Computed values

Formula	Space group	Case	Theory	Remark	Result
ZnSr₂Si₂O₇	No. 113	Al-on-Zn substitution (Al_Zn)	HSE06 hybrid DFT	further charges may be stable	transition level (+/-) above E_v 5.68 eV; transition level (+/-) below E_c 0.13 eV
SnZrF₆	No. 13	F vacancy (V_F), at (x, y, z) = (0.11, 0.2, 0.03), Wyckoff 4g	r2SCAN+rVV10 with HSE06 band edges	further charges may be stable	donor level (+/0) above E_v 3.49 eV; donor level (+/0) below E_c 1.54 eV
wurtz-stannite HgCu₂SiS₄	-	La-on-Hg substitution (La_Hg)	r2SCAN with HSE06 band edges	further charges may be stable	transition level (+/-) above E_v 1.52 eV; transition level (+/-) below E_c 0.12 eV
GaPSeS3	P1	Se on S's site, site 1a at 0.15 0.09 0.74	r2SCAN with HSE06 band edges	further charges may be stable	donor level (+/0) above E_v 0.13 eV; donor level (+/0) below E_c 3.00 eV
α-GaAgO₂	-	Cl-on-O substitution (Cl_O)	r2SCAN with HSE06 band edges	further charges may be stable	donor level (+/0) above E_v 1.98 eV; donor level (+/0) below E_c 0.04 eV
Bi3TaO7	P-1	W on Ta's site, site 1b at 0 0 0.5	DD-RSH-CAM	-	donor level (+/0) above E_v 2.84 eV; donor level (+/0) below E_c 1.46 eV
ZnP₄	No. 92	N-on-P substitution (N_P), crystallographic site 8b, atomic coordinates (0.01, 0.9, 0.13)	r2SCAN with HSE06 band edges	further charges may be stable	transition level (0/2-) above E_v 1.55 eV; transition level (0/2-) below E_c 0.01 eV
ordered Hf₀.₅Zr₀.₅O₂	No. 7	Sc-on-Hf substitution (Sc_Hf), modeled as an ordered alloy	PBE0	the host may rearrange around Sc_Hf(+1)	donor level (+/0) above E_v 0.88 eV